With vdW-DF3-opt2, we obtain for Ba2SmInTe5 [Cmc21] a volume of the conventional unit cell (36 atoms) of 1298 Å³ and a volume per atom of 36.05 Å³. With DFT (r2SCAN), we obtain for hexagonal InAlO3 [P63/mmc, #194] a unit cell volume (Z = 2) of 108.8 Å³. Calculations on rhombohedral KNdTe2 [R-3m, #166] with DFT (r2SCAN) yield a conventional cell volume (hexagonal axes, Z = 3) of 453.1 Å³. Calculations on Zr4P3Te [P63/mmc] with DFT (r2SCAN) yield a unit cell volume of 319.8 Å³ and a number of formula units Z of 2. With hybrid DFT (HSE06), we obtain for orthorhombic Ca2Pd2CoNiP4 [C222, #21] a unit-cell volume (Z = 2) of 313.5 Å³. With DFT (r2SCAN), we obtain for tetragonal Cs2TlCu2F7 [I4/mmm, #139] a unit cell volume (24 atoms) of 401.0 Å³. Calculations on monoclinic Nb2Mo5 [C2/m, #12] with DFT (r2SCAN) yield a unit cell volume of 227.3 Å³ and a number of atoms in the cell of 14. Calculations on rutile tungsten(IV) oxide [P42/mnm, #136] with PET-MAD-S 1.6 (machine-learned potential) yield a conventional cell volume of 65.97 Å³ and a number of atoms in the cell of 6.